Calculated properties

Compound & Symmetry & System & Theory & Remark & Result \\
\hline
stannite CZSiS & - & Zn-site Al (AlZn), growth conditions giving the lowest defect formation energy & r2SCAN with HSE06 band edges & - & formation energy with Fermi level at valence band top (charge +1) -0.33 eV; formation energy with Fermi level at valence band top (charge 0) 1.96 eV; formation energy with Fermi level at valence band top (charge -1) 4.38 eV \\
CuZn2AlS4 & I-42m & Zn on Cu's site, in the growth that favours it most & r2SCAN with HSE06 band edges & further charges may be stable & formation energy with Fermi level at valence band top (charge +1) -1.13 eV; formation energy with Fermi level at valence band top (charge -1) 4.87 eV \\
SrZr(PO4)2 & P-1 & interstitial Sr, in the growth that favours it most & r2SCAN with HSE06 band edges & further charges may be stable & formation energy with Fermi level at valence band top (charge +2) -4.58 eV; formation energy with Fermi level at valence band top (charge +1) 0.30 eV \\
Al$_{3}$AgAs$_{2}$Te$_{2}$ & P-4m2 & As vacancy (VAs), growth conditions giving the lowest defect formation energy & r2SCAN+rVV10 with HSE06 band edges & further charges may be stable & formation energy with Fermi level at valence band top (charge +1) 3.06 eV; formation energy with Fermi level at valence band top (charge 0) 3.71 eV; formation energy with Fermi level at valence band top (charge -1) 3.90 eV \\
Ga$_{2}$MgGeN$_{4}$ & I-42m & Ge vacancy (VGe), growth conditions giving the lowest defect formation energy & r2SCAN with HSE06 band edges & further charges may be stable & formation energy with Fermi level at valence band top (charge +4) 3.32 eV; formation energy with Fermi level at valence band top (charge +3) 3.90 eV; formation energy with Fermi level at valence band top (charge +2) 4.78 eV; formation energy with Fermi level at valence band top (charge +1) 5.94 eV; formation energy with Fermi level at valence band top (charge 0) 7.94 eV; formation energy with Fermi level at valence band top (charge -1) 10.02 eV \\
BiSb$_{3}$Se$_{6}$ & P2$_{1}$/m & Se-on-Sb antisite (SeSb), Wyckoff position 2e (0.35, 0.25, 0.93), at the chemical potential limit most favorable to the defect & r2SCAN+rVV10 with HSE06 band edges & - & formation energy with Fermi level at valence band top (charge +1) 0.64 eV; formation energy with Fermi level at valence band top (charge -1) 1.15 eV \\
calcium pyroselenite & Pbca & interstitial H (H$_\text{i}$), growth conditions giving the lowest defect formation energy & r2SCAN with HSE06 band edges & - & formation energy with Fermi level at valence band top (charge +1) -1.09 eV; formation energy with Fermi level at valence band top (charge 0) 1.41 eV; formation energy with Fermi level at valence band top (charge -1) 4.53 eV \\
rhombohedral perovskite AlBiO$_{3}$ & - & Bi-site Sn (SnBi), growth conditions giving the lowest defect formation energy & r2SCAN with HSE06 band edges & - & formation energy with Fermi level at valence band top (charge 0) 2.29 eV; formation energy with Fermi level at valence band top (charge -1) 4.52 eV \\
sapphire (aluminum(III) oxide) & - & O-site As (AsO), growth conditions giving the lowest defect formation energy & r2SCAN with HSE06 band edges & further charges may be stable & formation energy with Fermi level at valence band top (charge +2) 1.05 eV; formation energy with Fermi level at valence band top (charge +1) 4.22 eV; formation energy with Fermi level at valence band top (charge 0) 8.00 eV; formation energy with Fermi level at valence band top (charge -1) 12.84 eV \\
Hg$_{3}$MgSe$_{4}$ & P-43m & Hg-site La (LaHg), growth conditions giving the lowest defect formation energy & r2SCAN+rVV10 with HSE06 band edges & - & formation energy with Fermi level at valence band top (charge +1) 0.45 eV; formation energy with Fermi level at valence band top (charge 0) 1.21 eV \\
HfRbF$_{5}$ & Cmce & F vacancy (VF), 16g site at (0.14, 0.21, 0.29), under growth conditions most favorable to the defect & r2SCAN with HSE06 band edges & - & formation energy with Fermi level at valence band top (charge +1) -6.35 eV; formation energy with Fermi level at valence band top (charge 0) 0.52 eV; formation energy with Fermi level at valence band top (charge -1) 9.27 eV \\
InF3 & R-3c & Al on In's site, in the growth that favours it most & r2SCAN with HSE06 band edges & - & formation energy with Fermi level at valence band top (charge +1) -1.85 eV; formation energy with Fermi level at valence band top (charge 0) 0.14 eV \\
Cd3BeTe4 & P-43m & Cd vacancy, in the growth that favours it most & r2SCAN+rVV10 with HSE06 band edges & further charges may be stable & formation energy with Fermi level at valence band top (charge +2) 1.71 eV; formation energy with Fermi level at valence band top (charge 0) 1.72 eV; formation energy with Fermi level at valence band top (charge -1) 2.00 eV; formation energy with Fermi level at valence band top (charge -2) 2.80 eV \\
BaSc2Te4 & Pnma & Ba on Sc's site, site 4c at 0.06 0.25 0.39, in the growth that favours it most & r2SCAN+rVV10 with HSE06 band edges & - & formation energy with Fermi level at valence band top (charge 0) 1.73 eV; formation energy with Fermi level at valence band top (charge -1) 1.75 eV \\
ZnMg$_{3}$O$_{4}$ & Pmmm & O-site F (FO), 2s site at (0.5, 0, 0.24), at the chemical potential limit giving the lowest defect formation energy & r2SCAN with HSE06 band edges & further charges may be stable & formation energy with Fermi level at valence band top (charge +1) -2.11 eV; formation energy with Fermi level at valence band top (charge -1) 7.85 eV \\
ZnBeGe$_{2}$As$_{4}$ & I-4 & interstitial H (H$_\text{i}$), growth conditions giving the lowest defect formation energy & r2SCAN with HSE06 band edges & - & formation energy with Fermi level at valence band top (charge +1) 1.35 eV; formation energy with Fermi level at valence band top (charge -1) 3.03 eV \\
YWN3 & P21/m & N vacancy, site 2e at 0.56 0.25 0.66, in equilibrium with the phases into which the crystal would decompose & r2SCAN with HSE06 band edges & further charges may be stable & formation energy with Fermi level at valence band top (charge +3) -2.98 eV; formation energy with Fermi level at valence band top (charge +2) -1.50 eV; formation energy with Fermi level at valence band top (charge +1) 0.09 eV \\
Zn$_{3}$SeS$_{2}$ & Cc & interstitial S (S$_\text{i}$), growth conditions giving the lowest defect formation energy & r2SCAN with HSE06 band edges & - & formation energy with Fermi level at valence band top (charge +1) 2.05 eV; formation energy with Fermi level at valence band top (charge 0) 2.70 eV; formation energy with Fermi level at valence band top (charge -2) 8.49 eV \\
In$_{2}$ZnTe$_{3}$Se & P1 & Zn-site Fe (FeZn), growth conditions giving the lowest defect formation energy & r2SCAN+rVV10 with HSE06 band edges & further charges may be stable & formation energy with Fermi level at valence band top (charge +1) -0.02 eV; formation energy with Fermi level at valence band top (charge 0) 0.28 eV; formation energy with Fermi level at valence band top (charge -1) 1.66 eV; formation energy with Fermi level at valence band top (charge -2) 4.07 eV \\
MgBaTe$_{2}$O$_{7}$ & Ama2 & O-site Cl (ClO), Wyckoff 8c, x = 0.01, y = 0.34, z = 0.81, in the chemical potential limit that most favors the defect & r2SCAN with HSE06 band edges & - & formation energy with Fermi level at valence band top (charge +1) -0.10 eV; formation energy with Fermi level at valence band top (charge 0) 2.85 eV; formation energy with Fermi level at valence band top (charge -1) 5.26 eV \\
Bi2Te2O5(TeO3)2 & P21/c & Bi on Te's site, site 4e at 0.18 0.64 0.07, in the growth that favours it most & r2SCAN with HSE06 band edges & - & formation energy with Fermi level at valence band top (charge -1) 2.47 eV \\
AgNa$_{4}$F$_{5}$ & Immm & Ag-site Cd (CdAg), growth conditions giving the lowest defect formation energy & r2SCAN with HSE06 band edges & further charges may be stable & formation energy with Fermi level at valence band top (charge +1) -0.06 eV; formation energy with Fermi level at valence band top (charge -1) 6.21 eV \\
NbCu$_{2}$KSe$_{4}$ & Ama2 & Cu-on-Nb antisite (CuNb), growth conditions giving the lowest defect formation energy & r2SCAN+rVV10 with HSE06 band edges & - & formation energy with Fermi level at valence band top (charge -2) 3.63 eV; formation energy with Fermi level at valence band top (charge -3) 5.67 eV; formation energy with Fermi level at valence band top (charge -4) 8.13 eV \\
In$_{2}$Cu$_{2}$Te$_{3}$S & C2 & Te vacancy (VTe), 2a site at x = 0, y = 0.76, z = 0, growth conditions giving the lowest defect formation energy & r2SCAN+rVV10 with HSE06 band edges & - & formation energy with Fermi level at valence band top (charge +2) 1.67 eV; formation energy with Fermi level at valence band top (charge 0) 1.44 eV; formation energy with Fermi level at valence band top (charge -1) 2.44 eV; formation energy with Fermi level at valence band top (charge -2) 3.53 eV \\